Calculated properties

At the r²SCAN level, tetragonal V₄Cr₃Ir (space group P4/mmm) shows an absorption cross section per particle volume (C_abs/V) for a small sphere immersed in water, 400 to 700 nm of 7.1 μm²/μm³ and an absorption cross section per particle volume (C_abs/V) for a small sphere immersed in water, 700 to 1350 nm of 3.8 μm²/μm³.

According to r²SCAN, orthorhombic zirconium (Zr) (space group Ibam) has an absorption cross section per particle volume (C_abs/V) for a small sphere immersed in water, 400 to 700 nm of 12 μm²/μm³ and an absorption cross section per particle volume (C_abs/V) for a small sphere immersed in water, 700 to 1350 nm of 3.8 μm²/μm³.

At the r²SCAN level, Y2Cu3Zn2 (space group C2/m) shows an absorption cross section per particle volume (C_abs/V) for a small sphere immersed in water, 400 to 700 nm of 24 μm²/μm³ and an absorption cross section per particle volume (C_abs/V) for a small sphere immersed in water, 700 to 1350 nm of 4.8 μm²/μm³.

At the r²SCAN level, Fe6CoSi (space group P4/mmm) shows an absorption cross section per particle volume (C_abs/V) for a small sphere immersed in water, 400 to 700 nm of 15 μm²/μm³ and an absorption cross section per particle volume (C_abs/V) for a small sphere immersed in water, 700 to 1350 nm of 4.8 μm²/μm³.

At the r²SCAN level, trigonal Ni₃₁Si₁₂ (space group P321) shows an absorption cross section per particle volume (C_abs/V) for a small sphere immersed in water, 400 to 700 nm of 21 μm²/μm³ and an absorption cross section per particle volume (C_abs/V) for a small sphere immersed in water, 700 to 1350 nm of 5.2 μm²/μm³.

At the r²SCAN level, cubic YScNiPt (space group F4̄3m) shows an absorption cross section per particle volume (C_abs/V) for a small sphere immersed in water, 400 to 700 nm of 26 μm²/μm³ and an absorption cross section per particle volume (C_abs/V) for a small sphere immersed in water, 700 to 1350 nm of 7.8 μm²/μm³.

At the r²SCAN level, tetragonal MgPd₁₅Cu₄ (space group P4/mmm) shows an absorption cross section per particle volume (C_abs/V) for a small sphere immersed in water, 400 to 700 nm of 17 μm²/μm³ and an absorption cross section per particle volume (C_abs/V) for a small sphere immersed in water, 700 to 1350 nm of 3.7 μm²/μm³.

According to r²SCAN, monoclinic Pd₂SnGe (space group P2₁/m) has an absorption cross section per particle volume (C_abs/V) for a small sphere immersed in water, 400 to 700 nm of 15 μm²/μm³ and an absorption cross section per particle volume (C_abs/V) for a small sphere immersed in water, 700 to 1350 nm of 5.0 μm²/μm³.

According to r²SCAN, monoclinic Sc₃PdGe₃ (space group C2/m) has an absorption cross section per particle volume (C_abs/V) for a small sphere immersed in water, 400 to 700 nm of 14 μm²/μm³ and an absorption cross section per particle volume (C_abs/V) for a small sphere immersed in water, 700 to 1350 nm of 6.8 μm²/μm³.

According to r²SCAN, orthorhombic Sc₂SiAs (space group Cmcm) has an absorption cross section per particle volume (C_abs/V) for a small sphere immersed in water, 400 to 700 nm of 12 μm²/μm³ and an absorption cross section per particle volume (C_abs/V) for a small sphere immersed in water, 700 to 1350 nm of 5.7 μm²/μm³.

According to r²SCAN, orthorhombic NbIrGe (space group Pnma) has an absorption cross section per particle volume (C_abs/V) for a small sphere immersed in water, 400 to 700 nm of 11 μm²/μm³ and an absorption cross section per particle volume (C_abs/V) for a small sphere immersed in water, 700 to 1350 nm of 3.2 μm²/μm³.

According to r²SCAN, Hf2C (space group Pnma) has an absorption cross section per particle volume (C_abs/V) for a small sphere immersed in water, 400 to 700 nm of 17 μm²/μm³ and an absorption cross section per particle volume (C_abs/V) for a small sphere immersed in water, 700 to 1350 nm of 8.3 μm²/μm³.

At the r²SCAN level, Heusler ErAu₂In shows an absorption cross section per particle volume (C_abs/V) for a small sphere immersed in water, 400 to 700 nm of 29 μm²/μm³ and an absorption cross section per particle volume (C_abs/V) for a small sphere immersed in water, 700 to 1350 nm of 2.8 μm²/μm³.

At the r²SCAN level, hexagonal SrCuSi (space group P6̄m2) shows an absorption cross section per particle volume (C_abs/V) for a small sphere immersed in water, 400 to 700 nm of 39 μm²/μm³ and an absorption cross section per particle volume (C_abs/V) for a small sphere immersed in water, 700 to 1350 nm of 2.9 μm²/μm³.

At the r²SCAN level, rhombohedral Ca₂Y₂Rh₃ (space group R3̄m) shows an absorption cross section per particle volume (C_abs/V) for a small sphere immersed in water, 400 to 700 nm of 27 μm²/μm³ and an absorption cross section per particle volume (C_abs/V) for a small sphere immersed in water, 700 to 1350 nm of 5.4 μm²/μm³.

At the r²SCAN level, tetragonal AuGa (space group I4/mcm) shows an absorption cross section per particle volume (C_abs/V) for a small sphere immersed in water, 400 to 700 nm of 14 μm²/μm³ and an absorption cross section per particle volume (C_abs/V) for a small sphere immersed in water, 700 to 1350 nm of 6.1 μm²/μm³.

According to r²SCAN, cubic MnCoRuSn (space group F4̄3m) has an absorption cross section per particle volume (C_abs/V) for a small sphere immersed in water, 400 to 700 nm of 10 μm²/μm³ and an absorption cross section per particle volume (C_abs/V) for a small sphere immersed in water, 700 to 1350 nm of 5.0 μm²/μm³.

At the r²SCAN+rVV10 level, cubic La₃GaN (space group Pm3̄m) shows an absorption cross section per particle volume (C_abs/V) for a small sphere immersed in water, 400 to 700 nm of 23 μm²/μm³ and an absorption cross section per particle volume (C_abs/V) for a small sphere immersed in water, 700 to 1350 nm of 3.8 μm²/μm³.

At the r²SCAN level, Ti4CuZn (space group P4/mmm) shows an absorption cross section per particle volume (C_abs/V) for a small sphere immersed in water, 400 to 700 nm of 15 μm²/μm³ and an absorption cross section per particle volume (C_abs/V) for a small sphere immersed in water, 700 to 1350 nm of 4.1 μm²/μm³.

At the r²SCAN level, AuZn2 (space group Pnma) shows an absorption cross section per particle volume (C_abs/V) for a small sphere immersed in water, 400 to 700 nm of 15 μm²/μm³ and an absorption cross section per particle volume (C_abs/V) for a small sphere immersed in water, 700 to 1350 nm of 2.5 μm²/μm³.

According to r²SCAN+rVV10, SnAs2Po4 (space group R-3m) has an absorption cross section per particle volume (C_abs/V) for a small sphere immersed in water, 400 to 700 nm of 5.3 μm²/μm³ and an absorption cross section per particle volume (C_abs/V) for a small sphere immersed in water, 700 to 1350 nm of 1.3 μm²/μm³.

According to r²SCAN, Mn2CrGe (space group F-43m) has an absorption cross section per particle volume (C_abs/V) for a small sphere immersed in water, 400 to 700 nm of 13 μm²/μm³ and an absorption cross section per particle volume (C_abs/V) for a small sphere immersed in water, 700 to 1350 nm of 5.9 μm²/μm³.

According to r²SCAN, orthorhombic ZrAl₂Si (space group Cmcm) has an absorption cross section per particle volume (C_abs/V) for a small sphere immersed in water, 400 to 700 nm of 9.0 μm²/μm³ and an absorption cross section per particle volume (C_abs/V) for a small sphere immersed in water, 700 to 1350 nm of 2.2 μm²/μm³.

According to r²SCAN, orthorhombic Au₄In₂SnBi (space group Fmmm) has an absorption cross section per particle volume (C_abs/V) for a small sphere immersed in water, 400 to 700 nm of 7.3 μm²/μm³ and an absorption cross section per particle volume (C_abs/V) for a small sphere immersed in water, 700 to 1350 nm of 2.1 μm²/μm³.

According to r²SCAN+rVV10, rhombohedral AuSnS₂ (space group R3̄m) has an absorption cross section per particle volume (C_abs/V) for a small sphere immersed in water, 400 to 700 nm of 8.4 μm²/μm³ and an absorption cross section per particle volume (C_abs/V) for a small sphere immersed in water, 700 to 1350 nm of 6.6 μm²/μm³.

At the r²SCAN level, tetragonal WPt₆In (space group P4/mmm) shows an absorption cross section per particle volume (C_abs/V) for a small sphere immersed in water, 400 to 700 nm of 8.1 μm²/μm³ and an absorption cross section per particle volume (C_abs/V) for a small sphere immersed in water, 700 to 1350 nm of 2.8 μm²/μm³.

At the r²SCAN level, cubic Ba₂NiCuZn₆ (space group Fm3̄m) shows an absorption cross section per particle volume (C_abs/V) for a small sphere immersed in water, 400 to 700 nm of 14 μm²/μm³ and an absorption cross section per particle volume (C_abs/V) for a small sphere immersed in water, 700 to 1350 nm of 6.3 μm²/μm³.

At the r²SCAN level, trigonal Ti₄Al₂CO (space group P3̄m1) shows an absorption cross section per particle volume (C_abs/V) for a small sphere immersed in water, 400 to 700 nm of 16 μm²/μm³ and an absorption cross section per particle volume (C_abs/V) for a small sphere immersed in water, 700 to 1350 nm of 5.2 μm²/μm³.

According to r²SCAN, cubic RhCuZn₂ (space group Fm3̄m) has an absorption cross section per particle volume (C_abs/V) for a small sphere immersed in water, 400 to 700 nm of 27 μm²/μm³ and an absorption cross section per particle volume (C_abs/V) for a small sphere immersed in water, 700 to 1350 nm of 5.7 μm²/μm³.

According to r²SCAN, tetragonal Nb₃Ir₂Pt (space group P4/mmm) has an absorption cross section per particle volume (C_abs/V) for a small sphere immersed in water, 400 to 700 nm of 9.7 μm²/μm³ and an absorption cross section per particle volume (C_abs/V) for a small sphere immersed in water, 700 to 1350 nm of 5.1 μm²/μm³.

According to r²SCAN, orthorhombic AgIn₂ (space group Cmmm) has an absorption cross section per particle volume (C_abs/V) for a small sphere immersed in water, 400 to 700 nm of 7.5 μm²/μm³ and an absorption cross section per particle volume (C_abs/V) for a small sphere immersed in water, 700 to 1350 nm of 1.9 μm²/μm³.

At the r²SCAN level, La12Ni6P (space group Im-3) shows an absorption cross section per particle volume (C_abs/V) for a small sphere immersed in water, 400 to 700 nm of 18 μm²/μm³ and an absorption cross section per particle volume (C_abs/V) for a small sphere immersed in water, 700 to 1350 nm of 5.2 μm²/μm³.